* Sr<sub>5</sub>As<sub>4</sub> (space group Cmce), temperature: 300: self-consistent phonons (a learned potential corrected by r2SCAN+rVV10, on DFT's structure as the potential relaxed it when warm) SCPH phonon free energy at 300 K using a machine-learned potential corrected to r2SCAN -47.1 meV atom⁻¹, vibrational entropy at 300 K from SCPH with an r2SCAN-corrected machine-learning potential 367.2 J/(mol K), SCPH stabilisation temperature with a machine-learned force field corrected to the r2SCAN level 0.0 K, anharmonicity score at 300 K for classical nuclei from SCPH with an r²SCAN-corrected ML potential 0.21
* Tl<sub>2</sub>ReTcS<sub>4</sub> (space group P1), temperature: 300: self-consistent phonons (a learned potential corrected by r2SCAN+rVV10, on DFT's structure as the potential relaxed it when warm) SCPH phonon free energy at 300 K using a machine-learned potential corrected to r2SCAN -23.2 meV atom⁻¹, vibrational entropy at 300 K from SCPH with an r2SCAN-corrected machine-learning potential 280.0 J/(mol K), SCPH stabilisation temperature with a machine-learned force field corrected to the r2SCAN level 0.0 K, anharmonicity score at 300 K for classical nuclei from SCPH with an r²SCAN-corrected ML potential 0.17
* barium orthovanadate (Ba3V2O8) (space group R-3m), temperature: 300: self-consistent phonons (a learned potential corrected by r2SCAN, on DFT's structure as the potential relaxed it when warm) SCPH phonon free energy at 300 K using a machine-learned potential corrected to r2SCAN 21.6 meV atom⁻¹, vibrational entropy at 300 K from SCPH with an r2SCAN-corrected machine-learning potential 324 J/(mol K), SCPH stabilisation temperature with a machine-learned force field corrected to the r2SCAN level 0.0 K, anharmonicity score at 300 K for classical nuclei from SCPH with an r²SCAN-corrected ML potential 0.21
* Sc<sub>2</sub>Si<sub>4</sub>O<sub>11</sub> (space group P-1), temperature: 300: self-consistent phonons (a learned potential corrected by r2SCAN, on DFT's structure as the potential relaxed it when warm) SCPH phonon free energy at 300 K using a machine-learned potential corrected to r2SCAN 75.8 meV atom⁻¹, vibrational entropy at 300 K from SCPH with an r2SCAN-corrected machine-learning potential 238 J/(mol K), SCPH stabilisation temperature with a machine-learned force field corrected to the r2SCAN level 0.0 K, anharmonicity score at 300 K for classical nuclei from SCPH with an r²SCAN-corrected ML potential 0.18
* kesterite Ag2ZnGeS4, temperature: 300: self-consistent phonons (a learned potential corrected by r2SCAN+rVV10, on DFT's structure as the potential relaxed it when warm) SCPH phonon free energy at 300 K using a machine-learned potential corrected to r2SCAN -23.0 meV atom⁻¹, vibrational entropy at 300 K from SCPH with an r2SCAN-corrected machine-learning potential 276.0 J/(mol K), SCPH stabilisation temperature with a machine-learned force field corrected to the r2SCAN level 0.0 K, anharmonicity score at 300 K for classical nuclei from SCPH with an r²SCAN-corrected ML potential 0.28; vs experiment: Ag2ZnGeS4 (phase not stated): standard entropy = 336.3 J/(mol K) (298 K)
* B3 zinc oxide (ZnO), temperature: 300: self-consistent phonons (a learned potential corrected by r2SCAN, on DFT's structure as the potential relaxed it when warm) SCPH phonon free energy at 300 K using a machine-learned potential corrected to r2SCAN 26.6 meV atom⁻¹, vibrational entropy at 300 K from SCPH with an r2SCAN-corrected machine-learning potential 44.2 J/(mol K), SCPH stabilisation temperature with a machine-learned force field corrected to the r2SCAN level 0.0 K, anharmonicity score at 300 K for classical nuclei from SCPH with an r²SCAN-corrected ML potential 0.23; vs experiment: ZnO (P63mc): standard entropy = 10.4 cal/(mol K) (298 K, heat capacity integration)